Simulation summary

At the r²SCAN+SOC level, holes in LaAuSb in P6<sub>3</sub>/mmc (remark: The undoped crystal's own electrons and holes change the coefficient by 10 μV/K or more up to 10²⁰ per cm³ at 300 K, up to 10²⁰ at 600 K and up to 10²⁰ at 900 K, and the second set's often at heavier doping and lower temperature too. Those values, of which some even have their sign reversed, hang on the overlap, and on giving electrons and holes the same relaxation time. r2SCAN can close a real gap) shows a thermopower S with 1e+21 carriers/cm³ at 600 K of 39 uV/K.
According to HSE06+SOC, holes in ordered In<sub>0.5</sub>Al<sub>0.5</sub>N in Pna2<sub>1</sub> has a thermopower S with 1e+18 carriers/cm³ at 600 K of 765 uV/K, a thermopower S with 1e+19 carriers/cm³ at 600 K of 567 uV/K, a thermopower S with 1e+20 carriers/cm³ at 600 K of 371 uV/K and a thermopower S with 1e+21 carriers/cm³ at 600 K of 187 uV/K.
At the HSE06+SOC level, holes in PtBe<sub>5</sub> in F-43m shows a thermopower S with 1e+18 carriers/cm³ at 600 K of 195 uV/K, a thermopower S with 1e+19 carriers/cm³ at 600 K of 300 uV/K, a thermopower S with 1e+20 carriers/cm³ at 600 K of 212 uV/K and a thermopower S with 1e+21 carriers/cm³ at 600 K of 69 uV/K.
At the r²SCAN+SOC level, holes in ZnO in P3m1 (remark: The undoped crystal's own electrons and holes change the coefficient by 10 μV/K or more up to 10¹⁸ per cm³ at 900 K, and the second set's often at heavier doping and lower temperature too. Those values hang on the gap, and on giving electrons and holes the same relaxation time. r2SCAN usually makes a gap too narrow. HSE06 gives these bands a gap of 2.44 eV) shows a thermopower S with 1e+18 carriers/cm³ at 600 K of 746 uV/K, a thermopower S with 1e+19 carriers/cm³ at 600 K of 548 uV/K, a thermopower S with 1e+20 carriers/cm³ at 600 K of 352 uV/K and a thermopower S with 1e+21 carriers/cm³ at 600 K of 171 uV/K.
At the HSE06+SOC level, holes in beta-molybdic anhydride in P2<sub>1</sub>/c shows a thermopower S with 1e+18 carriers/cm³ at 600 K of 812 uV/K, a thermopower S with 1e+19 carriers/cm³ at 600 K of 614 uV/K, a thermopower S with 1e+20 carriers/cm³ at 600 K of 416 uV/K and a thermopower S with 1e+21 carriers/cm³ at 600 K of 217 uV/K.
According to HSE06+SOC, n-type carriers in Rh<sub>3</sub>InSnSe<sub>2</sub> in R-3m has a thermopower S with 1e+18 carriers/cm³ at 600 K of -25 uV/K, a thermopower S with 1e+19 carriers/cm³ at 600 K of -26 uV/K, a thermopower S with 1e+20 carriers/cm³ at 600 K of -30 uV/K and a thermopower S with 1e+21 carriers/cm³ at 600 K of -51 uV/K.
At the r²SCAN+SOC level, holes in iodine dioxide fluoride in P2<sub>1</sub>2<sub>1</sub>2<sub>1</sub> shows a thermopower S with 1e+18 carriers/cm³ at 600 K of 742 uV/K, a thermopower S with 1e+19 carriers/cm³ at 600 K of 544 uV/K, a thermopower S with 1e+20 carriers/cm³ at 600 K of 347 uV/K and a thermopower S with 1e+21 carriers/cm³ at 600 K of 162 uV/K.
At the HSE06+SOC level, holes in strontium titanium trioxide in R-3c shows a thermopower S with 1e+18 carriers/cm³ at 600 K of 813 uV/K, a thermopower S with 1e+19 carriers/cm³ at 600 K of 615 uV/K, a thermopower S with 1e+20 carriers/cm³ at 600 K of 417 uV/K and a thermopower S with 1e+21 carriers/cm³ at 600 K of 221 uV/K.